compound & space group & method & remark & result \\
\hline
Ba$_{2}$PoMnO$_{6}$ & No. 225 & DFT (PBEsol) & not the ground state & unit cell volume (Z = 4) 555.9 Å³ \\
MnInF$_{3}$ & No. 12 & MACE-MPA-0 (machine-learned potential) & not the ground state & unit cell volume (Z = 4) 404.2 Å³ \\
Pt$_{10}$TaHf & No. 12 & DFT (PBEsol) & - & conventional cell volume 370.8 Å³; number of atoms in the cell 24; volume per atom 15.45 Å³ \\
TaAlCa$_{2}$O$_{6}$ & No. 14 & PBE0 & - & cell volume V (20 atoms) 221.2 Å³ \\
CoMn3O8 & Pm & r²SCAN+U & - & volume of the unit cell 117.5 Å³; number of formula units Z 1; volume per atom 9.790 Å³ \\
rock-salt LaAs & Fm-3m & DFT (PBEsol) & - & volume of the conventional unit cell (8 atoms) 228.4 Å³; volume per atom 28.55 Å³ \\
YLiS$_{2}$ & No. 166 & WC & - & unit cell volume (hexagonal axes) 236.2 Å³; number of formula units Z 3 \\
GaNbZrC & No. 186 & HSEsol+SOC & - & unit cell volume 121.0 Å³; number of atoms in the cell 8 \\
indium antimonide & - & DFT (LDA) & - & volume of the unit cell (8 atoms) 269.8 Å³ \\
LiNaSe & No. 129 & PET-MAD-S 1.6+D3(BJ) (machine-learned potential) & - & unit-cell volume (Z = 2) 126.1 Å³ \\
NbTaC$_{2}$ & No. 164 & DFT (r2SCAN) & - & unit cell volume 104.9 Å³; number of atoms in the cell 8 \\
bismuthinite (bismuth sulfide) & - & r²SCAN+D3(BJ) & - & conventional cell volume (Z = 4) 500.6 Å³ \\
Hg$_{3}$Cs$_{2}$Te$_{2}$O$_{10}$ & No. 12 & DFT (r2SCAN) & - & unit cell volume 670.1 Å³; number of atoms in the cell 34 \\
scandium dioxide & No. 225 & MACE-MPA-0 (machine-learned potential) & - & unit cell volume (Z = 4) 135.2 Å³ \\
Ba4H4AtCl3 & I4mm & PET-MAD-S 1.6 (machine-learned potential) & - & unit cell volume (Z = 2) 629.4 Å³ \\
Ge3SeTe2 & Immm & PET-OMat-S (machine-learned potential) & - & conventional cell volume 307.8 Å³; number of atoms in the cell 12 \\
bismuth disulfide & No. 205 & PBE+D3(BJ) & - & conventional cell volume 299.3 Å³; number of formula units Z 4; volume per atom 24.94 Å³ \\
Sc2NiIr5B & I4mm & DFT (r2SCAN) & - & unit-cell volume (Z = 2) 251.1 Å³; volume per atom 13.95 Å³ \\
PuCuLa$_{2}$S$_{5}$ & No. 36 & DFT (r2SCAN) & - & unit cell volume (36 atoms) 810.4 Å³; volume per atom 22.51 Å³ \\
BST50 & No. 160 & SevenNet-l3i5+D3(BJ) (machine-learned potential) & - & volume of the conventional unit cell (hexagonal axes, 30 atoms) 377.4 Å³; volume per atom 12.58 Å³ \\
zirconium diselenide & No. 11 & DFT (PBEsol) & - & conventional cell volume (Z = 2) 135.0 Å³ \\
Sn$_{3}$Fe$_{2}$Mn & No. 65 & DFT (r2SCAN) & - & volume of the conventional unit cell 225.5 Å³; number of atoms in the cell 12 \\
Ag$_{2}$Sr$_{3}$O$_{6}$ & No. 47 & DFT (r2SCAN) & - & volume of the conventional unit cell (11 atoms) 172.0 Å³ \\
In$_{2}$VF$_{4}$ & No. 139 & DFT (r2SCAN) & - & unit cell volume (14 atoms) 240.6 Å³; volume per atom 17.19 Å³ \\
Y$_{2}$Li$_{2}$SiS$_{6}$ & No. 9 & r²SCAN+SOC & - & unit cell volume 973.9 Å³; number of atoms in the cell 44 \\
Pd$_{3}$TeS$_{5}$ & No. 8 & vdW-DF-cx & - & unit cell volume 331.4 Å³; number of atoms in the cell 18; volume per atom 18.41 Å³ \\
SbInS2 & P-6m2 & MACE-MPA-0 (machine-learned potential) & - & cell volume (4 atoms) 107.6 Å³ \\
Sb & Pm-3m & AM05 & - & volume of the unit cell 28.72 Å³; number of atoms in the cell 1 \\
Au$_{6}$MnTi & No. 12 & DFT (r2SCAN) & - & unit-cell volume (Z = 2) 271.4 Å³; volume per atom 16.96 Å³ \\
ThCu2As2 & P-3m1 & DFT (r2SCAN) & - & cell volume 99.11 Å³; number of formula units Z 1 \\
Ga$_{2}$Pd$_{7}$Zr & No. 139 & DFT (r2SCAN) & - & unit cell volume 323.4 Å³; number of formula units Z 2; volume per atom 16.17 Å³ \\
Ti$_{2}$WC$_{3}$ & No. 8 & PET-MAD-S 1.6 (machine-learned potential) & - & volume of the conventional unit cell (Z = 2) 125.4 Å³ \\